DFT results

Calculations on BaZrTe3 in Pnma, orthorhombic (temperature: 300, grain: 20) with Boltzmann equation in PET-OMAD, on a structure that the potential relaxed and DFT didn't yield an orientationally averaged lattice thermal conductivity κ_lat with grain-boundary scattering (d = 20 nm, T = 300 K, ML potential, BTE) of 0.768 W/(m·K).